Within r²SCAN, the 121Sb Mössbauer spectrum of Ti2CuSb3 (P-4m2) is found to have an average isomer shift relative to InSb of 0.39 mm/s.
Within r2SCAN+rVV10, the 121Sb Mössbauer spectrum of Sr$_{5}$Al$_{2}$Sb$_{6}$ (Pbam) is found to have an average isomer shift relative to InSb of 0.88 mm/s.